We ran r2SCAN meta-GGA on orthorhombic ZnAg2Ca3 (Cmmm, No. 65) and found that its density of states at the Fermi energy is 0.75 per eV per atom.